Simulation summary

Task: estimate the DFT-HSE06 result for MgBe₂S₃ (No. 9).
Answer: volume of the conventional unit cell 401.1 Å³ and number of formula units Z 4

Task: estimate the PBE+D3(BJ) result for SnReSSe3 (P3m1).
Answer: unit-cell volume 129.5 Å³ and number of atoms in the cell 6

Q: What does HISS give for germanium selenide (No. 194)?
A: The cell volume is 89.85 Å³, the number of atoms in the cell is 4 and the volume per atom is 22.46 Å³.

Task: estimate the MACE-MPA-0 (machine-learned potential) result for Ni₂GeSi (No. 4).
Answer: cell volume (8 atoms) 96.80 Å³

Task: estimate the DFT-PBE result for NdTiO₂S (No. 123).
Answer: cell volume 75.92 Å³, number of atoms in the cell 5 and volume per atom 15.18 Å³

Q: What does r²SCAN+rVV10 give for CsHgAs (No. 194)?
A: The cell volume (6 atoms) is 205.4 Å³ and the volume per atom is 34.24 Å³.

Q: What does DFT-r2SCAN give for Pt₂NiIn (No. 123)?
A: The volume of the unit cell is 121.0 Å³ and the number of atoms in the cell is 8.

Q: What does r²SCANh give for strontium copper oxychloride (No. 139)?
A: The unit cell volume is 246.4 Å³ and the number of atoms in the cell is 14.